At the HSEsol level, GaGe2Bi(110) [I-42d] (4.2-Å-thick slab) shows a calculated band gap of 0.00 eV. According to DFT-HSE06, indium(I) chloride [Cmcm] has a calculated band gap of 1.98 eV. According to DFT-HSE06, C2H4N12 [P21/c] has a calculated band gap of 3.15 eV. According to DFT-HSE06, In2Zn3O6 [P21/m] has a calculated band gap of 2.41 eV. When In2Zn3O6 (lamellar, wurtzite-type ZnO slabs interspersed with InO3 lamella, R-3m) is measured, the band gap is 2.6 eV. According to DFT (LDA), RhCoBaGe2(100) [I-4m2] (8.1-Å-thick slab) has a calculated band gap of 0.00 eV. At the DFT-r2SCAN level, RhNi3V [Cm] shows a calculated band gap of 0.00 eV. At the DFT-r2SCAN level, Sn7TiO16 [Immm] shows a calculated band gap of 2.29 eV. At the DFT-HSE06 level, ZrCrSbO6 [P42nm] shows a calculated band gap of 4.26 eV.